Simulation summary

Within r2SCAN, Ir3Ni2Y [#191] is found to have an elastic constant C11 of 359 GPa, an elastic constant C12 of 183 GPa, an elastic constant C13 of 144 GPa, an elastic constant C33 of 398 GPa and an elastic constant C44 of 101 GPa.
CsFe2O16P5 [#7] was studied in r2SCAN+U, where its elastic constant C46 equals -3.6 GPa.
NiRuSn2Ta2 [#122] was studied in r2SCAN, where its elastic constant C11 equals 282 GPa, its elastic constant C12 equals 119 GPa, its elastic constant C13 equals 118 GPa, its elastic constant C33 equals 281 GPa, its elastic constant C44 equals 79.6 GPa and its elastic constant C66 equals 79.6 GPa.
BiCa3Mn4O12 [#6] was studied in r2SCAN+U, where its elastic constant C11 equals 293 GPa, its elastic constant C12 equals 145 GPa, its elastic constant C13 equals 117 GPa, its elastic constant C22 equals 288 GPa, its elastic constant C23 equals 119 GPa and its elastic constant C33 equals 273 GPa.
Within r2SCAN, Mn17Si2C4 [P21/m] is found to have an elastic constant C44 of 94.0 GPa, an elastic constant C55 of 89.5 GPa, an elastic constant C66 of 80.2 GPa, an elastic constant C15 of -3.1 GPa, an elastic constant C25 of -17.3 GPa and an elastic constant C35 of -5.6 GPa.
Within r2SCAN, AlCuNiPt [#216] (remark: elastically unstable) is found to have an elastic constant C11 of 141 GPa, an elastic constant C12 of 223 GPa and an elastic constant C44 of 107 GPa.
Ba2Ga3Ni2 [#12] was studied in r2SCAN, where its elastic constant C44 equals 51.3 GPa, its elastic constant C55 equals 21.7 GPa, its elastic constant C66 equals 16.3 GPa, its elastic constant C15 equals -11.1 GPa, its elastic constant C25 equals 1.1 GPa and its elastic constant C35 equals 16.6 GPa.
As3Pd3Sr2 [#71] was studied in r2SCAN, where its elastic constant C44 equals 38.5 GPa, its elastic constant C55 equals 38.7 GPa and its elastic constant C66 equals 32.1 GPa.
NbFeRuPt [Pmmm] was studied in r2SCAN, where its elastic constant C44 equals 151 GPa, its elastic constant C55 equals 137 GPa and its elastic constant C66 equals 141 GPa.
Within r2SCAN, Al2GaPt9 [#123] is found to have an elastic constant C11 of 341 GPa, an elastic constant C12 of 198 GPa, an elastic constant C13 of 196 GPa, an elastic constant C33 of 340 GPa, an elastic constant C44 of 111 GPa and an elastic constant C66 of 114 GPa.
NaTlAl2Cl8 [R-3] was studied in r2SCAN+rVV10, where its elastic constant C11 equals 31.2 GPa, its elastic constant C12 equals 15.1 GPa, its elastic constant C13 equals 11.1 GPa, its elastic constant C33 equals 26.5 GPa, its elastic constant C44 equals 9.2 GPa and its elastic constant C14 equals 1.2 GPa.
Au2OSc4 [#139] was studied in r2SCAN, where its elastic constant C11 equals 135 GPa, its elastic constant C12 equals 114 GPa, its elastic constant C13 equals 83.9 GPa, its elastic constant C33 equals 160 GPa, its elastic constant C44 equals 12.8 GPa and its elastic constant C66 equals 68.6 GPa.
Within r2SCAN, Nb2Pt3S8 [Pbam] is found to have an elastic constant C11 of 40.4 GPa, an elastic constant C12 of 15.9 GPa, an elastic constant C13 of 11.5 GPa, an elastic constant C22 of 57.8 GPa, an elastic constant C23 of 14.7 GPa and an elastic constant C33 of 165 GPa.
AgCaSb [#62] was studied in r2SCAN, where its elastic constant C11 equals 96.9 GPa, its elastic constant C12 equals 27.1 GPa, its elastic constant C13 equals 29.0 GPa, its elastic constant C22 equals 101 GPa, its elastic constant C23 equals 53.0 GPa and its elastic constant C33 equals 92.3 GPa.
Within r2SCAN, S5Sc6Si [#12] is found to have an elastic constant C46 of 22.9 GPa.
LaMnO6SrTa [#7] was studied in r2SCAN+U and HSE06, where its elastic constant C46 equals 0.0 GPa.